Computed values

With PET-OMAD-S (machine-learned potential), we obtain for Sr2AuSb (#139) a volume of 29.1 Å³/atom. Calculations on TaWGeSi3 (#99) with BEEF-vdW yield a volume of 14.6 Å³/atom.